Computed values

formula  space group  functional  remark  result
yttrium scandium selenide YScSe2  P4/mmm, No. 123  HSE  -  cell volume V 88.22 Å³; number of atoms in the cell 4
tantalum tungsten niobium carbide Ta3WNbC5  Imm2, No. 44  GGA-PBEsol  -  cell volume 216.5 Å³; number of atoms in the cell 20; volume per atom 10.82 Å³
aluminum phosphate (AlPO4)  I-4, No. 82  GGA-PBEsol  -  unit cell volume 189.5 Å³; number of atoms in the cell 12
La2RhNiB2N2  P-4m2  SCAN  -  conventional cell volume 106.7 Å³; number of atoms in the cell 8; volume per atom 13.33 Å³
Sr3Mg2Ag7 intermetallic  R-3m, No. 166  r²SCAN  -  conventional cell volume (hexagonal axes, 36 atoms) 841.7 Å³
GaAlNAs  R3m  r²SCAN  -  unit-cell volume (hexagonal axes, Z = 3) 199.0 Å³
lead manganese niobium oxide Pb2MnNbO6  Cm, No. 8  r²SCAN+U  -  cell volume V 262.2 Å³; number of atoms in the cell 20
calcium strontium titanium oxide CaSrTi2O6  P4mm, No. 99  GGA-PBEsol  -  unit cell volume 116.6 Å³; number of formula units Z 1; volume per atom 11.66 Å³
molybdenum tungsten carbide MoWC2  P-3m1, No. 164  PET-OMAD-S (machine-learned potential)  -  unit cell volume 41.26 Å³; number of formula units Z 1; volume per atom 10.32 Å³
gallium aluminum oxide GaAlO3  Cm, No. 8  PET-OMat-S+D3(BJ) (machine-learned potential)  -  cell volume V 202.3 Å³; number of atoms in the cell 20
strontium cobalt germanide SrCo2Ge2  I4/mmm, No. 139  LDA  -  cell volume 164.2 Å³; number of formula units Z 2
indium bismuth oxide InBiO4  Cmmm, No. 65  SevenNet-0 (machine-learned potential)  -  unit cell volume (Z = 2) 168.8 Å³
YScN2  P4/mmm  rSCAN  -  volume of the conventional unit cell 52.40 Å³; number of atoms in the cell 4; volume per atom 13.10 Å³
TiRhGe  P63/mmc  GGA-PBEsol  -  conventional cell volume (6 atoms) 86.14 Å³
calcium osmium ruthenium oxide CaOsRuO6  P312, No. 149  GGA-PBEsol  doubtful  cell volume V (9 atoms) 113.1 Å³
BaSr2Au4 intermetallic  I-42d, No. 122  r²SCAN  -  cell volume (28 atoms) 830.5 Å³